Calculated properties

When ScPO4 (scandium orthophosphate) in Cmcm is calculated with r2SCAN, of the electrons alone, at long wavelengths, the refractive index is 1.794 and the birefringence is 0.084. We ran r2SCAN, of the electrons alone, at long wavelengths on Pb2CaO3 in I4/mmm and found that its refractive index is 2.675 and its birefringence is 0.377. When SrGeF in R-3m is calculated with r2SCAN, of the electrons alone, at long wavelengths, the refractive index is 2.903 and the birefringence is 1.026. We ran PBEsol, of the electrons alone on Be2Li2O3 in C2/m and found that its refractive index is 1.694 and its birefringence is 0.099. We ran r2SCAN, of the electrons alone, at long wavelengths on elpasolite LuNaCs2Br6 in Fm-3m and found that its refractive index is 1.710 and its birefringence is 0.000. When HgLa2O2Se2 in P4_2/nmc is calculated with r2SCAN, of the electrons alone, at long wavelengths, the refractive index is 2.594 and the birefringence is 0.104. When PbP2O6 in P2_1/c is calculated with r2SCAN, of the electrons alone, at long wavelengths, the refractive index is 1.736 and the birefringence is 0.023. Experiment gives PbP2O6 (amorphous) a refractive index of 1.772 (at 546.06 nm, melt-quenched glass). When NbS2ICl in P-1 is calculated with r2SCAN, of the electrons alone, the refractive index is 2.375 and the birefringence is 0.496. We ran r2SCAN, of the electrons alone, at long wavelengths on RuOsSi2 in P21 and found that its refractive index is 5.130 and its birefringence is 0.177. When Ba4Sb2O in I4mm is calculated with r2SCAN, of the electrons alone, at long wavelengths, the refractive index is 2.802 and the birefringence is 0.067. When KNbWO6 in Ima2 is calculated with HSE06, of the electrons alone, at long wavelengths, the refractive index is 1.976 and the birefringence is 0.153. When NaLi3(BF4)4 in P2/m is calculated with PBEsol, of the electrons alone, at long wavelengths, the refractive index is 1.351 and the birefringence is 0.002. When NaLiPdSe2 in Cmc21 is calculated with r2SCAN, of the electrons alone, at long wavelengths, the refractive index is 2.791.